Simulation summary

cubic Mg3CdTe4 (P-43m) / AM05 (remark: doubtful: it includes the strain energy of another functional's geometry) / mixing enthalpy with respect to F-43m CdTe and F-43m MgTe: 1.246 meV atom⁻¹